First-principles data

ScZrNiIr (space group #216) by r2SCAN -> ratio of absorption cross-section to particle volume for a small sphere suspended in water at wavelengths of 400 to 700 nm 16 μm²/μm³, ratio of absorption cross-section to particle volume for a small sphere suspended in water at wavelengths of 700 to 1350 nm 6.8 μm²/μm³
(100)-oriented Mn$_5$Ga$_6$ surface (space group #12) by r2SCAN -> E$_{surf}$ 1.1 J m-2